DFT results

When the Nb₄GaB(101) surface (Cmcm) is calculated with learned potential, on a structure that it relaxed and DFT didn't, the ΔE_O* (MLFF energy and relaxation, not DFT-relaxed) is -2.468 eV.